V$_3$WC$_4$ [P4/mmm]
functional: GFN1-xTB (tight binding)
C$_{44}$: 94.63 GPa
Poisson's ratio (Voigt–Reuss–Hill average): 0.283
aggregate compressional wave velocity V$_P$: 7.169 km s⁻¹
isotropic aggregate V$_S$: 3.941 km s⁻¹
Debye temperature from elastic constants: 631.7 K

Mg3Mn3Se2Te4 [P3m1]
functional: GGA-PBEsol
C$_{44}$: 10.15 GPa
maximum local spin moment: 4.290 μ_B
Poisson's ratio (Voigt–Reuss–Hill average): 0.380
aggregate compressional wave velocity V$_P$: 3.722 km s⁻¹
isotropic aggregate V$_S$: 1.637 km s⁻¹
Debye temperature from elastic constants: 177.9 K

NaBeAs [P4/nmm]
functional: PET-OMat-S+D3(BJ) (machine-learned potential)
C$_{44}$: 31.30 GPa
Poisson's ratio (Voigt–Reuss–Hill average): 0.224
aggregate compressional wave velocity V$_P$: 5.203 km s⁻¹
isotropic aggregate V$_S$: 3.104 km s⁻¹
Debye temperature from elastic constants: 401.9 K

Mn$_2$Ni$_3$ [R$\bar{3}$m]
functional: PET-OMat-S (machine-learned potential)
C$_{44}$: 90.32 GPa
Poisson's ratio (Voigt–Reuss–Hill average): 0.271
aggregate compressional wave velocity V$_P$: 6.094 km s⁻¹
isotropic aggregate V$_S$: 3.414 km s⁻¹
Debye temperature from elastic constants: 512.7 K

NbAuLi [Cmme]
functional: SevenNet-0 (machine-learned potential)
remark: doubtful: it relaxed to a cell whose proportions differ from the given one's by over 8%
C$_{44}$: 36.16 GPa
Poisson's ratio (Voigt–Reuss–Hill average): 0.413